Simulation summary

With EAM (force field), we obtain for CoFe2Pd3 in No. 10 a volume of the unit cell (6 atoms) of 79.64 Å³ and a volume per atom of 13.27 Å³. With r2SCAN meta-GGA, we obtain for Al4BaCuSi2 in No. 166 a volume of the unit cell (hexagonal axes) of 500.6 Å³ and a number of atoms in the cell of 24. With MS2, we obtain for KNb3O8 in No. 63 a volume of the unit cell of 726.7 Å³ and a number of atoms in the cell of 48. With r2SCAN+rVV10, we obtain for CuHfTaTe5 in No. 160 a volume of the unit cell (hexagonal axes) of 659.8 Å³ and a number of atoms in the cell of 24. With SevenNet-l3i5 (machine-learned potential), we obtain for CaGaN3Sr2 in No. 123 a volume of the unit cell (7 atoms) of 131.9 Å³ and a volume per atom of 18.85 Å³. Calculations on GeSc4SnTe8 in No. 160 with HSE06 hybrid DFT yield a volume of the unit cell (hexagonal axes) of 1394 Å³ and a number of atoms in the cell of 42. With r2SCAN+U, we obtain for Ni7Ga2O10 in P1 a volume of the unit cell of 722.8 Å³, a number of formula units Z of 4 and a volume per atom of 9.510 Å³. Calculations on FeGe2HfSc in No. 12 with GAM yield a volume of the unit cell of 329.1 Å³ and a number of formula units Z of 4. With DFT (PBEsol), we obtain for O5Sr2Zn3 in No. 71 a volume of the unit cell (Z = 2) of 255.3 Å³. With DFT-LDA, we obtain for Al2Se3 in R-3c a volume of the unit cell (hexagonal axes, 30 atoms) of 599.6 Å³. With r2SCAN meta-GGA, we obtain for CeP2Ru2 in No. 139 a volume of the unit cell of 161.6 Å³ and a number of formula units Z of 2. With PET-OMat-S (machine-learned potential), we obtain for Fe2Co3Pt3 in P-4m2 a volume of the unit cell (Z = 1) of 101.3 Å³.